Crystal	Space group	Case	Method	Migration barrier in all three directions [eV]
Cu₃PS₄	Pmn2₁, orthorhombic	copper vacancy diffusion, ion charge: 1, path: the easiest that leads in all three directions	r²SCAN on a learned potential's paths	0.82
G-La2Si2O7	P21/c	La migration by the vacancy mechanism, charge: 3, path: the easiest that leads in all three directions	r²SCAN on a learned potential's paths	2.71